With r²SCAN, we obtain for the (1 0 0) surface plane of orthorhombic Co1 Ir1 Ni1 Ti1 (space group Pmmm) (terminated by TiNi over CoIr and, on the other side, terminated by CoIr over TiNi) a mean E_surf of 2.86 J/m^2 and a mean direction-averaged surface stress (tensile positive) of 1.8 N/m.
With WC, we obtain for the (001) surface of ZrTiO4 (space group P21) (15.3 Å film) a surface ionisation energy of 3.95 eV.
With r²SCAN, we obtain for langasite-type Ba3Zn3(TeO6)(PO4)2 a C11 of 117 GPa, a C12 of 56.1 GPa, a C13 of 75.4 GPa, a C33 of 172 GPa, a C44 of 46.1 GPa and a C14 of 4.0 GPa.
Calculations on the (0 1 0) surface plane of orthorhombic Cu2 La2 Pb1 (space group Cmmm) with r²SCAN yield a surface energy σ of 0.95 J/m^2.
With r²SCAN shifted to the HSE06 gap with spin–orbit coupling, we obtain for orthorhombic Pb2 Se3 Sn1 (space group Immm) a static index of refraction (electronic only) of 5.77, a high-frequency dielectric constant of 33.3, a n(589 nm) of 5.10, a static electronic birefringence of 0.088, an optical birefringence at 589 nm of 0.610 and a direct optical absorption onset E_onset at 1 μm⁻¹ of 0.30 eV.
With r²SCAN+rVV10, we obtain for the PtSb (10-10)/NiSi (001) interface a work of separation of 1.84 J/m^2, a closest atomic contact across the interface of 2.35 angstrom and a contact potential of 0.0352 eV.
With r²SCAN, we obtain for a neutral Se self-interstitial in rhombohedral Cd5 Pb1 Se6 (space group R3) (24 atoms per supercell, pure elements as reference) a ΔEf of 1.02 eV.
Calculations on hexagonal Cu1 Mg3 Rh3 Zn2 (space group P-62m) with r²SCAN yield an average Bader charge of Mg of 1.58 e, an average Bader charge of Rh of -1.22 e, an average Bader charge of Cu of -0.95 e and an average Bader charge of Zn of -0.07 e.
With r²SCAN+rVV10, we obtain for monoclinic Pb3 Te6 Tl2 U1 (space group C2/m) an E_hull of 17 meV atom⁻¹, a cohesive energy of the solid of 3.50 eV per atom, a calculated density of 8.04 g/cm³ and a DFT+SOC formation energy of -0.514 eV per atom.
Calculations on TiPdSi2 (space group P4/mmm) (-1% biaxial strain in the (001) plane) with MACE-MPA-0 (machine-learned potential) yield an energy difference ΔE with respect to the unstrained lattice of 1.422 meV atom⁻¹ and a mean biaxial stress (tension positive) of -1.679 GPa.
With r²SCAN, we obtain for Sc13Ag2 (space group P-1) a free-carrier plasma frequency of 1.28 eV, a root-mean-square Fermi velocity of 1.18 ×10⁵ m/s, a product of resistivity and mean free path of 38.3 ×10⁻¹⁶ Ω m², a lowest plasma frequency ωp of 1.24 eV, a maximum plasma energy ħω_p of 1.33 eV and a resistivity–mean free path product along the best axis of 35.2 ×10⁻¹⁶ Ω m².
With r²SCAN+rVV10, we obtain for monoclinic Cr1 In2 Se6 Zr2 (space group C2/m) a bulk elastic modulus of 36 GPa.
Calculations on hexagonal yttrium oxytelluride (Y2O2Te) (space group P6_3/mmc) with r²SCAN shifted to the HSE06 gap with spin–orbit coupling yield a static index of refraction (electronic only) of 2.44, a high-frequency dielectric constant of 5.96, a n(589 nm) of 2.60, a static electronic birefringence of 0.096, an optical birefringence at 589 nm of 0.078 and a direct optical absorption onset E_onset at 1 μm⁻¹ of 2.21 eV.
Calculations on orthorhombic Cs2 Pa1 Se3 (space group Cmcm) with r²SCAN+rVV10 yield a saturation magnetisation μ_0M_s of 0.048 T.
Calculations on V4W3Cr2 (space group C2/m) with r²SCAN yield a real dielectric function ε1(633 nm) of 1.3 and an ε2 at 633 nm of 27.
With r²SCAN with HSE06 band edges, we obtain for interstitial O in Sr3Ga2O6 (space group I4/mmm) (remark: further charges may be stable) a (2-/-) level relative to the valence band maximum of 0.86 eV and a (2-/-) level's depth below the conduction band minimum of 1.99 eV.
Calculations on a complex of a Zn substitutional on Ga and a C substitutional on As in zinc blende gallium monoarsenide (space group F-43m) with r²SCAN yield an E_rel (lowest found at r = 4.7 Å, q = -2, zero at the nearest pair) of -0.12 eV.
With r²SCAN+U, we obtain for monoclinic cobalt nickel pyrophosphate (NiCoP2O7) (space group C2) an electron effective mass along c of 14 m_0.
With N12, we obtain for cubic Al1 Ca2 O6 V1 (space group Fm-3m) a softest optical mode frequency at q = 0 (negative if unstable) of -166.0 1/cm and a refractive index difference ne − no of 0.000.
With HSE, we obtain for rhombohedral O6 Rh1 Sr3 Zn1 (space group R-3c) a conduction-band effective mass of 4.50 m_0.
Calculations on monoclinic B10 Ca1 Gd2 O19 (space group C2) with r²SCAN yield a main component Vzz of the EFG tensor at Ca of -3.81 ×10²¹ V/m², an EFG asymmetry parameter η at the Ca site of 0.24, an absolute value of the nuclear quadrupole coupling constant of calcium of 3.75 MHz, a highest Ca NQR frequency of 0.800 MHz, a main component Vzz of the EFG tensor at Gd of -15.2 ×10²¹ V/m² and an EFG asymmetry parameter η at the Gd site of 0.40.
With r²SCAN+SOC, we obtain for orthorhombic ordered CsPbI2.5Br0.5 (space group Amm2) a conduction-band effective mass of 0.15 m_0.
Calculations on trigonal Al2 Mo3 O9 Sc1 (space group P-3) with r²SCAN+U yield a mean atomic volume of 10.8 Å³/atom.
Calculations on the (11-21) surface plane of hexagonal Ho1 In1 Mg1 (space group P-62m) (terminated by 2 In over 2 Ho) with r²SCAN yield a workfunction of 4.00 eV.
Calculations on F-43m ZnS(100) on Pnma BaI2(100) with r²SCAN+rVV10 yield a work of separation of 0.941 J/m^2, a closest atomic contact across the interface of 2.64 angstrom and an interface dipole potential of 1.63 eV.
With r²SCAN, we obtain for CsCl-type CeHg a closest Ce–Hg contact distance of 3.34 angstrom.
With r²SCAN, we obtain for a film of Ni3Au on a-Al2O3 (remark: a learned potential made the glass) a vacuum work function of the separated metal slab of 4.71 eV and an unrelaxed work of separation of 0.852 J/m^2.
With r²SCAN+rVV10, we obtain for the hexagonal NbN (10-11)/PbI2 (0001) [4H polytype] interface (remark: this method failed a lab check: work of separation) a work of separation of 1.39 J/m^2.
With r²SCAN with spin–orbit coupling, we obtain for monoclinic ordered BeSnAs0.5P1.5 (space group C2) (remark: The undoped crystal's own electrons and holes change the coefficient by 10 μV/K or more up to 10¹⁸ per cm³ at 900 K, and the second set's often at heavier doping and lower temperature too. Those values hang on the gap, and on giving electrons and holes the same relaxation time. r2SCAN usually makes a gap too narrow. HSE06 gives these bands a gap of 1.44 eV) a 600 K thermoelectric power (TEP) without doping of -1 μV/K and a 900 K thermoelectric power (TEP) without doping of 15 μV/K.
With r²SCAN, we obtain for rhombohedral Fe1 Mo8 V1 (space group R3m) an E_form of 0.02 eV per atom.
Calculations on orthorhombic ordered Ba0.5Sr0.5PtSn3 (space group Amm2) with r²SCAN+SOC (remark: doubtful) yield a density of states N(E) averaged over approximately EF ± 0.2 eV of 0.377 states/eV per atom.
Calculations on monoclinic Al1 Br1 I2 (space group C2/m) with r²SCAN+D3(BJ) yield a calculated lowest direct bandgap of 3.771 eV.